* rhombohedral ordered Zr0.5Ti0.5Al2 (#166): r2SCAN unit-cell volume (hexagonal axes) 603.0 Å³, number of atoms in the cell 36
* TiTe (P-6m2): PBEsol unit-cell volume (2 atoms) 40.84 Å³, volume per atom 20.42 Å³
* tetragonal SrGaAlTe4 (#125): PET-MAD-S 1.6 (machine-learned potential) unit-cell volume (Z = 2) 463.6 Å³, volume per atom 33.11 Å³
* tetragonal NiZnAl4 (#123): r2SCAN unit-cell volume 96.00 Å³, number of formula units Z 1, volume per atom 16.00 Å³
* Ir5Ge (C2/m): PET-MAD-S 1.6 (machine-learned potential) unit-cell volume 171.1 Å³, number of atoms in the cell 12
* rhombohedral Mg5Se2Te3 (#160): PBE unit-cell volume (hexagonal axes) 939.0 Å³, number of formula units Z 3, volume per atom 31.30 Å³
* cubic Cr3Ir (#223): AM05 unit-cell volume (8 atoms) 96.32 Å³
* monoclinic Ge3SeTe2 (#15): PBEsol unit-cell volume 583.4 Å³, number of formula units Z 4
* orthorhombic ScNbO4 (scandium orthoniobate) (#30): r2SCAN+U unit-cell volume (12 atoms) 140.2 Å³
* SnTaNbS5O (Cm): PBEsol unit-cell volume 381.0 Å³, number of atoms in the cell 18, volume per atom 21.17 Å³
* rhombohedral NaAgF2 (#166): r2SCAN unit-cell volume (hexagonal axes, Z = 3) 179.5 Å³
* tetragonal In4SnSb (#123): HSE06 unit-cell volume 161.7 Å³, number of formula units Z 1
* orthorhombic MgZn3O4 (#38): MACE-MPA-0 (machine-learned potential) unit-cell volume 206.8 Å³, number of formula units Z 2
* tetragonal Cs2PbH4 (#139): HSE06 unit-cell volume 344.0 Å³, number of formula units Z 2, volume per atom 24.57 Å³
* orthorhombic Zn2SeTe (#26): PBE unit-cell volume 210.4 Å³, number of formula units Z 2
* zincblende gallium bismide (#216): PET-OMAD-S (machine-learned potential) unit-cell volume (8 atoms) 253.2 Å³, volume per atom 31.64 Å³